DFT results

formula & symmetry & theory & result \\
\hline
Ru$_{4}$Tb$_{3}$Si$_{12}$ & Cmce, No. 64 & r²SCAN & mean Bader charge (Tb) 1.62 e; mean Bader charge (Ru) -1.10 e; mean Bader charge (Si) -0.04 e \\
wurtzite MnO & P63mc & r2SCAN+U & mean Bader charge (Mn) 1.44 e; mean Bader charge (O) -1.44 e \\
NiTa$_{2}$Se$_{6}$ & C2/m, No. 12 & r2SCAN+rVV10 & mean Bader charge (Ni) 0.35 e; mean Bader charge (Ta) 1.82 e; mean Bader charge (Se) -0.66 e \\
IrNdP & I4$_{1}$md, No. 109 & r²SCAN & mean Bader charge (Nd) 1.70 e; mean Bader charge (Ir) -1.01 e; mean Bader charge (P) -0.68 e \\
C$_{13}$H$_{16}$N$_{2}$O$_{2}$ & Cc, No. 9 & r2SCAN+rVV10 & mean Bader charge (C) 0.20 e; mean Bader charge (H) 0.10 e; mean Bader charge (O) -1.24 e; mean Bader charge (N) -0.86 e \\
PuCu$_{2}$Tl$_{2}$Se$_{4}$ & C2/m, No. 12 & r2SCAN+rVV10 & mean Bader charge (Tl) 0.57 e; mean Bader charge (Cu) 0.37 e; mean Bader charge (Pu) 1.74 e; mean Bader charge (Se) -0.90 e \\
Ni3Cu & Pm-3m & r²SCAN & mean Bader charge (Ni) -0.02 e; mean Bader charge (Cu) 0.05 e \\
Co$_{3}$Ni$_{6}$S$_{8}$ & Imm2, No. 44 & r²SCAN & mean Bader charge (Ni) 0.48 e; mean Bader charge (Co) 0.67 e; mean Bader charge (S) -0.62 e \\
Zn$_{23}$Dy$_{6}$ & Fm-3m, No. 225 & r²SCAN & mean Bader charge (Dy) 1.35 e; mean Bader charge (Zn) -0.34 e \\
Rb2CaCdBr6 & P21/c & r2SCAN+rVV10 & mean Bader charge (Rb) 0.86 e; mean Bader charge (Ca) 1.56 e; mean Bader charge (Cd) 1.12 e; mean Bader charge (Br) -0.73 e \\
SnBaRb$_{2}$Sb$_{2}$ & Pmc2$_{1}$, No. 26 & r2SCAN+rVV10 & mean Bader charge (Rb) 0.71 e; mean Bader charge (Ba) 1.28 e; mean Bader charge (Sn) -0.09 e; mean Bader charge (Sb) -1.30 e \\
ZnSiN2 & I-42d & r²SCAN & mean Bader charge (Zn) 1.13 e; mean Bader charge (Si) 3.17 e; mean Bader charge (N) -2.15 e \\
In$_{3}$Zr$_{5}$Mg & P6$_{3}$/mcm, No. 193 & r²SCAN & mean Bader charge (Zr) 0.80 e; mean Bader charge (In) -1.72 e \\
CuY$_{4}$S$_{2}$ & Cmcm, No. 63 & r²SCAN & mean Bader charge (Y) 1.46 e; mean Bader charge (Cu) -2.35 e; mean Bader charge (S) -1.75 e \\
AuPd$_{2}$Sc & P4/mmm, No. 123 & r²SCAN & mean Bader charge (Sc) 1.69 e; mean Bader charge (Pd) -0.48 e; mean Bader charge (Au) -0.72 e \\
Au$_{2}$BaGeSeS$_{3}$ & P1, No. 1 & r2SCAN+rVV10 & mean Bader charge (Ba) 1.55 e; mean Bader charge (Au) 0.05 e; mean Bader charge (Ge) 1.29 e; mean Bader charge (Se) -0.62 e; mean Bader charge (S) -0.78 e \\